We ran BEEF-vdW on Nb2CAs MAX phase [P63/mmc] and found that its elastic constant C33 is 335 GPa, its elastic constant C44 is 163 GPa and its elastic constant C66 is 108 GPa.

When Ca2BiInO6 [R-3] is calculated with r²SCAN, the electron effective mass is 0.46 m_0.

When W2Ru3Ni [Cm] (+2.4% biaxial strain in the (100) plane, other dimensions held) is calculated with r²SCAN, the DOS within ~0.2 eV of EF is 1.063 states/eV per atom, the strain energy is 30.29 meV atom⁻¹ and the mean in-plane stress (negative in compression) is 13.57 GPa.

We ran r2SCAN+rVV10 on monoclinic TcBr3Cl [Cc, #9] and found that its energy above hull (E_hull) is 5 meV atom⁻¹, its cohesive energy (E_coh) is 3.16 eV per atom and its mass density is 4.44 g/cc.

When a hydrogen interstitial (H_i) in orthorhombic titanium tin oxide (TiSn7O16) [Immm, #71] is calculated with r2SCAN with HSE06 band edges (remark: further charges may be stable), the emission FWHM at 300 K for hole capture in charge state 0 is 0.60 eV.

We ran r2SCAN+rVV10 on monoclinic bismuth gallium oxide (BiGaO2) [P2_1/c, #14] and found that its mass density is 8.62 g/cc, its energy above the lowest-energy combination of other phases is 102 meV atom⁻¹, its cohesive energy (E_coh) is 4.35 eV per atom and its total density of states (TDOS) at EF is 0.11 per eV per atom.

We ran r²SCAN on rhombohedral potassium sodium plutonium oxide (K4NaPu3O8) [R-3m, #166] and found that its total DOS at the Fermi energy calculated with SOC is 0.53 per eV per atom.

When NiCo2O6 [Cmce] is calculated with r2SCAN+U+rVV10 (remark: has imaginary modes; without LO-TO splitting), the highest optical phonon frequency at Γ is 650 1/cm.

When Ni9IrGa2 [P4/mmm] is calculated with r2SCAN+SOC, the spin magnetization μ₀M is 0.45 T.

We ran HSE on rhombohedral calcium cadmium zinc selenide (CaCd2ZnSe4) [R3m, #160] and found that its computed E_gap is 1.77 eV.

When silicon replacing phosphorus (SiP) in orthorhombic strontium phosphide (Sr3P4) [Fdd2, #43] (site 16b at 0.08 0.5 1.0, in the growth that favours it most) is calculated with r2SCAN+rVV10 with HSE06 band edges, the formation energy with the Fermi level at midgap is 1.63 eV.

We ran r2SCAN+DMFT at 600 K with a fixed double counting on trigonal iron ruthenium silicide (Fe2Ru3Si) [P-3m1, #164] (double counting: fixed, bands: r2scan, kelvin: 600) and found that its proportion of states on the magnetic ions at the poorer edge of the DMFT band gap, defined as 0 if the gap is absent or set by a broad band is 0.00 % and its site-averaged persistent magnetic moment μ_Fe in DMFT is 2.48 μB.

We ran r²SCAN on monoclinic sodium strontium plutonium oxide (NaSr2PuO6) [P2_1/c, #14] (at 300 K) and found that its frequency at 50% cumulative lattice thermal conductivity for 100 nm grains is 54 1/cm and its frequency at 90% cumulative lattice thermal conductivity for 100 nm grains is 347 1/cm.

We ran PET-OMat-S+D3(BJ) (machine-learned potential) on layered LiNbO2 and found that its orientation-averaged phonon thermal conductivity at 300 K is 21.46 W m-1 K-1, its in-plane (⊥ c) lattice thermal conductivity at 300 K is 29.39 W m-1 K-1, its c-axis lattice thermal conductivity at 300 K is 5.586 W m-1 K-1 and its isotropic average of the lattice thermal conductivity tensor at 300 K in the absence of isotopic disorder is 21.81 W m-1 K-1.

We ran r²SCAN on ZnGa8 [I4/mmm] and found that its optical absorption per unit volume of a small spherical particle in water between 400 and 700 nm is 3.0 μm²/μm³ and its optical absorption per unit volume of a small spherical particle in water between 700 and 1350 nm is 0.53 μm²/μm³.

We ran r²SCAN on trigonal NaIrAsO6 [P-31c, #163] and found that its enthalpy of formation is -1.17 eV per atom.